First-principles data

Compound & Symmetry & Functional & Remark & net magnetic moment [μB per formula unit] \\
\hline
monoclinic CoFe & C2/m & PW91 & - & 4.26 \\
triclinic NpSe$_{2}$Br$_{2}$ & P$\bar{1}$ & r2SCAN+rVV10 & - & 0.00 \\
tetragonal bismuth oxytelluride (Bi$_{2}$O$_{2}$Te) & I4/mmm & r2SCAN+D4 & - & 0.00 \\
rhombohedral LiFe$_{6}$Ge$_{5}$ & R$\bar{3}$m & r2SCAN & - & 0.20 \\
half-Heusler titanium cobalt antimonide & - & MS2 & - & 0.00 \\
monoclinic Co$_{3}$InGaO$_{6}$ & Cm & PBE+U & - & 0.00 \\
hexagonal BaGeTeO$_{6}$ & P$\bar{6}$c2 & r2SCAN+rVV10 & - & 0.00 \\
tetragonal MoMn$_{2}$Al$_{5}$ & I4/mmm & optB86b-vdW & another spin order may be lower & 3.91 \\